Simulation summary

With the Bethe-Salpeter equation (on r²SCAN's bands), we obtain for K2(NO2)(NO3) (space group P1) (gap: G0W0) a S1 exciton binding energy (BSE) of 4.424 eV, an offset above S1 of the lowest singlet exciton that is not optically dark of 0.000 meV and an exciton singlet–triplet splitting of 1088.9 meV.
Calculations on Bi3ScO6 (space group R-3) (gap: G0W0) with the Bethe-Salpeter equation (on r²SCAN's bands) yield a S1 exciton binding energy (BSE) of 0.368 eV, an E(first bright exciton) − E(S1) of 0.000 meV, an offset above S1 of the lowest singlet exciton that is not optically dark of 0.000 meV, a first bright exciton's total oscillator strength of 1.24 per nm³, an oscillator strength f of the lowest-energy bright exciton, maximized over light polarization of 1.9 per nm³ and an exciton singlet–triplet splitting of 106.4 meV.